compound	symmetry	theory	result
AcF2I	P-3m1	r2SCAN+D3(BJ)	volume of the conventional unit cell 193.4 Å³; number of atoms in the cell 8
SiO2	Cc	Tersoff (force field)	cell volume (24 atoms) 379.3 Å³
MnFe6	C2/m	MEAM (force field)	volume of the conventional unit cell 166.0 Å³; number of atoms in the cell 14; volume per atom 11.86 Å³
α-NiS	-	PBE	unit cell volume 53.55 Å³; number of atoms in the cell 4
LiAgB2S4	I-4	PET-MAD-S 1.6+D3(BJ) (machine-learned potential)	unit cell volume 244.2 Å³; number of formula units Z 2
gamma-Fe2WO6	-	r2SCAN	cell volume 377.6 Å³; number of formula units Z 4; volume per atom 10.49 Å³
Zn3AsP	Pmm2	r2SCAN+rVV10	unit cell volume (Z = 1) 93.40 Å³
MoCo3	R-3m	PBEsol	unit-cell volume (hexagonal axes, 36 atoms) 398.3 Å³
MgHfO3	R-3	r2SCAN	unit-cell volume (hexagonal axes) 343.8 Å³; number of atoms in the cell 30; volume per atom 11.46 Å³
Mg4PTe2Br	Pmm2	PBE	volume of the conventional unit cell 251.8 Å³; number of formula units Z 1; volume per atom 31.47 Å³
WAlO4	C2/m	GAM	unit cell volume (24 atoms) 244.8 Å³
Co2Pt4AuCu	P4mm	EAM (force field)	cell volume V (8 atoms) 109.3 Å³; volume per atom 13.66 Å³
NaLaSn2O6	Fm-3m	LDA	unit-cell volume 510.7 Å³; number of atoms in the cell 40
Pt6Te3Se	R3	MS1	volume of the unit cell (hexagonal axes) 601.7 Å³; number of formula units Z 3
Pb7Bi2Te10	R-3m	r2SCAN	volume of the unit cell (hexagonal axes, 57 atoms) 2032 Å³
Rb3Ce3InS8	R-3m	r2SCAN+rVV10	unit cell volume (hexagonal axes) 1343 Å³; number of formula units Z 3; volume per atom 29.84 Å³